Calculated properties

Crystal	Space group	Case	Theory	Remark	E_f [eV]
MgGa2Se2Te2	P1	neutral Te vacancy (site 2 of 2), 35-atom cell, from the pure elements	LDA	-	2.1
AgCuMgY	F4̄3m, no. 216	neutral Mg-site vacancy (V(Mg)), 32-atom supercell, elemental reference states	r2SCAN+SOC	doubtful	1.9
BNiRh₂Sc	P4/mmm, no. 123	neutral Rh-on-Sc antisite (Rh(Sc)), 30-atom supercell, elemental reference states	r2SCAN	-	5.1
AuPt₈	I4/mmm, no. 139	neutral N at an interstitial site (Nᵢ), 27-atom supercell, Pt-rich conditions	r2SCAN	-	2.7
AsLaZr	P4/nmm, no. 129	neutral La-on-Zr antisite (La(Zr)), 24-atom supercell, elemental reference states	PBEsol	-	1.0
CoNi₃Pt	I4mm, no. 107	neutral Co-on-Ni antisite (Co(Ni)) (next to 4 Co and 8 Ni), 25-atom supercell, elemental reference states	r2SCAN	-	-0.2
Al₃CoCu₂Sc₂Zr	Amm2, no. 38	neutral Zr-site vacancy (V(Zr)), 36-atom supercell, elemental reference states	r2SCAN	-	3.6
Br₆Cd₂Sn	C2/m, no. 12	neutral Sn-site vacancy (V(Sn)), 36-atom supercell, elemental reference states	r2SCAN+D3(BJ)	-	1.7
Al₃As₂GaP₂	P3m1, no. 156	neutral Al-site vacancy (V(Al)) (next to 1 As and 3 P), 32-atom supercell, elemental reference states	r2SCAN+D4	-	5.0
HfN₄Y₂Zr	P2/m, no. 10	neutral Y-on-Hf antisite (Y(Hf)), 32-atom supercell, elemental reference states	HSE06	doubtful: it includes the strain energy of another functional's geometry	0.0
Nb₃S₆V	P6₃22, no. 182	neutral S-site vacancy (v(S)), sulfur-rich environment	r2SCAN	-	4.0
Sn7Ge7Si2	P3m1	neutral Ge vacancy (site 7 of 7), 48-atom cell, from the pure elements	LDA	doubtful: it includes the strain energy of another functional's geometry	1.9